r²SCAN+rVV10 gives OsO4 [C2/c] a cohesive energy with spin-orbit coupling of 4.95 eV/atom.

r2SCAN gives ZrTaO₄ [I4₁md] a cohesive energy with spin-orbit coupling of 7.28 eV/atom.